Calculated properties

hexagonal PbAg2GeO4 in P-6m2; PBEsol; cell volume V 125.0 Å³; number of atoms in the cell 8; volume per atom 15.63 Å³
orthorhombic RaB2O4 in Pnnm; r²SCAN+rVV10; unit cell volume (Z = 4) 346.9 Å³; volume per atom 12.39 Å³